Computed values

We ran r2SCAN+U on LaMn$_{3}$Ga$_{4}$O$_{12}$ (Im-3, cubic) and found that its E$_{hull}$ is 16 meV atom⁻¹ and its theoretical density is 6.31 g/cm3.
We ran HSE06+SOC on BaPdSi (P2$_{1}$3, cubic) and found that its 300 K conductivity-to-relaxation-time ratio (undoped) is 120 ×10¹⁸ per Ω m s, its 600 K conductivity-to-relaxation-time ratio (undoped) is 120 ×10¹⁸ per Ω m s and its 900 K conductivity-to-relaxation-time ratio (undoped) is 120 ×10¹⁸ per Ω m s.
We ran r2SCAN+rVV10 on a hexagonal TaS$_{2}$(0001)/A15 W(111) junction and found that its W$_{sep}$ is 2.76 J m⁻², its minimum atom–atom distance between film and substrate is 2.33 Å and its work function difference (TaS$_{2}$ minus W) is 1.82 eV.
We ran r2SCAN meta-GGA on Mg3Al8 (C2/m) and found that its density of states at the Fermi level is 0.37 per eV per atom.
We ran r2SCAN meta-GGA on Ho3CuSiS7 (P63) and found that its single-axis rms displacement u$_{rms}$ (Ho, 298 K) is 0.086 Å, its single-axis rms displacement u$_{rms}$ (Cu, 298 K) is 0.103 Å, its single-axis rms displacement u$_{rms}$ (Si, 298 K) is 0.078 Å and its single-axis rms displacement u$_{rms}$ (S, 298 K) is 0.085 Å.
When RbLaMgCl$_{6}$ (P-31c, trigonal) is calculated with r2SCAN+rVV10, the unsigned quadrupole coupling constant (QCC) of La is 27.6 MHz, the frequency of the uppermost La NQR line is 5.92 MHz, the electric field gradient V$_{zz}$ at Mg is -0.146 ×10²¹ V/m², the (V$_{xx}$ − V$_{yy}$)/V$_{zz}$ at the Mg site is 0.00, the unsigned quadrupole coupling constant (QCC) of Mg is 0.702 MHz and the frequency of the uppermost Mg NQR line is 0.211 MHz.
We ran r2SCAN+rVV10 shifted to the HSE06 gap on As2Cu2K3Rb (#6) and found that its refractive index at 589 nm in a direction 35° from the a axis is 2.51, its 589 nm refractive index for polarization 51° off the c-axis is 2.97 and its refractive index at 589 nm for light polarized along b is 3.28.
We ran r2SCAN+U on Fr$_{2}$FeF$_{6}$ (I4/mmm, tetragonal) and found that its effective mass of electrons in the (001) plane is 11 mₑ and its electron effective mass along c is 8.2 mₑ.
When NiPtF$_{6}$ (R-3, rhombohedral) is calculated with HSE06 hybrid DFT, the calculated energy band gap is 4.44 eV.
We ran r2SCAN+U on SrNi$_{2}$(AsO$_{4}$)$_{2}$ (R-3, rhombohedral) (remark: without LO-TO splitting) and found that its highest Γ-point phonon frequency is 911 cm-1.
When CaCuSi$_{3}$ (I4mm, tetragonal) is calculated with r2SCAN meta-GGA, the avg. Bader vol. (Ca) is 13.2 Å³, the avg. Bader vol. (Cu) is 15.9 Å³ and the avg. Bader vol. (Si) is 18.3 Å³.
When MgSc$_{2}$Ru (P4/mmm, tetragonal) is calculated with DFT-LDA (remark: without LO-TO splitting), the highest Γ-point phonon frequency is 288 cm-1.
We ran r2SCAN meta-GGA on In$_{5}$N$_{2}$PAs$_{2}$ (R3m, rhombohedral) (+2.4% (0001) biaxial strain, out-of-plane dimension fixed) and found that its lowest optical-branch frequency at the BZ center (negative for an imaginary mode) is 35.20 cm-1.
We ran GGA-PBEsol on NbVF$_{6}$ (I4/mmm, tetragonal) (+0.5% uniaxial strain parallel to [110]) and found that its net magnetization is 0.00 μB per atom.
When the Ge 3d core level of Ca5Ge3O11 (P-1) (reference: germanium, in space group 227) is calculated with r2SCAN meta-GGA, the BE relative to the VBM is 28.37 eV, the XPS chemical shift is -0.99 eV, the initial-state core-level shift is -2.29 eV and the screening contribution to the core-level shift is 1.30 eV.
When the neutral indium vacancy in ScCo$_{2}$In (P4/mmm, tetragonal) (32-atom simulation cell, with respect to the elemental phases) is calculated with PET-OMAD-S (machine-learned potential), the defect formation enthalpy ΔH$_{f}$ is 3.20 eV.